Simulation summary

A neutral N monovacancy in rock salt manganese mononitride (Fm3̄m) was studied in r2SCAN with the RPA's correction, where its RPA-corrected E_vac (most electronegative element) equals 0.27 eV.